Simulation summary

Within DFT-HSE06, orthorhombic HfZr2Ni4Ge2Si2 (space group Immm) is found to have a unit-cell volume (22 atoms) of 316.5 Å³.
Within DFT-HSE06, orthorhombic BaCaMo4O8 (space group Amm2) is found to have a unit-cell volume (28 atoms) of 327.4 Å³ and a volume per atom of 11.69 Å³.
orthorhombic Ag5InSn2 (space group Pmm2) was studied in DFT-r2SCAN, where its unit-cell volume (Z = 1) equals 160.2 Å³.
monoclinic Sc6AsSe5 (space group C2/m) was studied in r2SCAN+rVV10, where its unit-cell volume equals 485.8 Å³ and its number of atoms in the cell equals 24.
monoclinic K3ScF6 (space group C2/m) was studied in PET-MAD-S 1.6 (machine-learned potential), where its unit-cell volume (20 atoms) equals 345.2 Å³ and its volume per atom equals 17.26 Å³.
hexagonal Ti2Pd3Pt3 (space group P63/mmc) was studied in DFT-r2SCAN, where its unit-cell volume (16 atoms) equals 238.2 Å³.
Within DFT-r2SCAN, orthorhombic CuAl3Sb2Te2 (space group Pmc21) is found to have a unit-cell volume (Z = 2) of 454.9 Å³.
TiCuAl (space group Imma) was studied in DFT-r2SCAN, where its unit-cell volume equals 173.7 Å³ and its number of formula units Z equals 4.
rhombohedral Y2PdZnO6 (space group R-3) was studied in DFT-r2SCAN, where its unit-cell volume (hexagonal axes) equals 350.1 Å³ and its number of formula units Z equals 3.
cubic Sc3AgN (space group Pm-3m) was studied in DFT (LDA), where its unit-cell volume (5 atoms) equals 81.05 Å³ and its volume per atom equals 16.21 Å³.
cubic Ca3GeO5 (space group P-43m) was studied in SevenNet-l3i5 (machine-learned potential), where its unit-cell volume equals 132.5 Å³ and its number of formula units Z equals 1.
monoclinic KRbMg3GeP4 (space group P2) was studied in DFT-PBEsol, where its unit-cell volume equals 245.9 Å³ and its number of formula units Z equals 1.